Computed values

* GaNiPtMn (F4̄3m, No. 216): DFT (PBEsol) conventional cell volume 210.8 Å³, number of atoms in the cell 16
* Hf2Co3Al (P-3m1): DFT (r2SCAN) cell volume V (Z = 2) 172.4 Å³
* HfFe₂PbO₆ (R3, No. 146): DFT (PBEsol) conventional cell volume (hexagonal axes, Z = 3) 350.7 Å³
* rocksalt SrSe: PET-OMat-S+D3(BJ) (machine-learned potential) unit cell volume (8 atoms) 240.5 Å³
* Ba4AsPO (Cmcm): r²SCAN+rVV10 cell volume (28 atoms) 893.5 Å³, volume per atom 31.91 Å³
* Ag3SbO4 (R3c): DFT (r2SCAN) cell volume (hexagonal axes, Z = 6) 739.9 Å³
* AuRbCsCl (F4̄3m, No. 216): OFR2 cell volume (16 atoms) 539.5 Å³
* Ag₂AuPt (P4mm, No. 99): MACE-MPA-0 (machine-learned potential) cell volume 69.02 Å³, number of formula units Z 1
* ZrGeSiO₆ (P2, No. 3): MACE-MPA-0 (machine-learned potential) unit cell volume (9 atoms) 168.0 Å³
* InSrLa₂ (P4/mmm, No. 123): DFT (r2SCAN) cell volume V 146.5 Å³, number of atoms in the cell 4
* ZnNaHF₂ (Pmmm, No. 47): DFT-LDA unit-cell volume 51.73 Å³, number of formula units Z 1
* AgCoTi (I4mm, No. 107): SCAN+rVV10 volume of the unit cell (Z = 2) 84.86 Å³, volume per atom 14.14 Å³
* AgCeGe (P6₃mc, No. 186): rev-vdW-DF2 unit cell volume (Z = 2) 133.2 Å³, volume per atom 22.20 Å³
* Ru₃V₂Y (P4/mmm, No. 123): DFT (PBEsol) unit cell volume (Z = 1) 90.47 Å³
* Ag5Si (Amm2): DFT (r2SCAN) cell volume V 202.9 Å³, number of formula units Z 2
* Co₄Sc₃YMg₆ (Cm, No. 8): hybrid DFT (HSE06) cell volume V 548.9 Å³, number of formula units Z 2
* PdNiLa₄N₄ (Cmmm, No. 65): SevenNet-0 (machine-learned potential) unit-cell volume 356.7 Å³, number of formula units Z 2
* Ti₆C₃S₂ (C2/m, No. 12): MACE-MPA-0 (machine-learned potential) unit cell volume (22 atoms) 288.4 Å³
* Ba2NiTiO5 (P63/mmc): r²SCAN+rVV10 volume of the conventional unit cell (36 atoms) 574.9 Å³
* NbZr₃Hf₂N₆ (P3m1, No. 156): DFT (PBE) unit cell volume 140.9 Å³, number of atoms in the cell 12, volume per atom 11.74 Å³
* YBa₂F₇ (Immm, No. 71): DFT (r2SCAN) cell volume (20 atoms) 311.6 Å³
* B4AlNP4 (R3m): PET-OMat-S (machine-learned potential) unit cell volume (hexagonal axes) 351.3 Å³, number of atoms in the cell 30
* Zr2VC3 (Immm): DFT (PBEsol) unit cell volume 136.9 Å³, number of atoms in the cell 12
* Ta₂B (I4/mcm, No. 140): DFT (r2SCAN) unit cell volume (Z = 4) 163.0 Å³